First-principles data

1. TeP2O6ClF (P3, trigonal): HSE06+D3 volume of the conventional unit cell (Z = 1) 188.2 Å³